Calculated properties

MnP-type PdSi was studied in r2SCAN, where its London magnetic penetration depth of the defect-free crystal (r2SCAN plus any SOC correction) equals 42 nm, its clean-limit coherence length (r2SCAN, with any SOC correction) equals 6072 nm, its λ_ep⟨(ħω)²⟩ in r²SCAN, including any correction for spin–orbit coupling equals 178 meV² and its Allen–Dynes logarithmic average frequency equals 16.9 meV.